orthorhombic ordered Ba0.5Sr0.5Al2O4 (space group Imm2, no. 44); r2SCAN; mean on site force constant (Ba) 76 N/m; mean on site force constant (Sr) 121 N/m; mean on site force constant (Al) 474 N/m; mean on site force constant (O) 269 N/m